DFT results

orthorhombic O3SrZr in Pnma, No. 62; r²SCAN+D3(BJ)-ATM+SOC; unit-cell volume 276.0 Å³; number of formula units Z 4; volume per atom 13.80 Å³
Ni3PtSi4 in Pm; r²SCAN; unit-cell volume 101.8 Å³; number of formula units Z 1; volume per atom 12.72 Å³
ordered TiI2.5Br0.5 in Cm, No. 8; r²SCAN+rVV10; unit-cell volume (16 atoms) 562.1 Å³
nickel zinc aluminum germanide (Ni4Zn2AlGe) in I4/mmm, No. 139; r²SCAN; unit-cell volume 187.8 Å³; number of formula units Z 2
thortveitite-type Ge2In2O7 in C2/m, No. 12; r²SCAN+D3(BJ); unit-cell volume 283.3 Å³; number of atoms in the cell 22
W-Mo compound WMo5 in P-3m1, No. 164; GGA-PBEsol; unit-cell volume (6 atoms) 92.37 Å³
TiNb2B4 in Immm; HSE; unit-cell volume (Z = 2) 140.8 Å³; volume per atom 10.06 Å³
GeInTe2 in R-3m, No. 166; r²SCAN; unit-cell volume (hexagonal axes) 339.9 Å³; number of atoms in the cell 12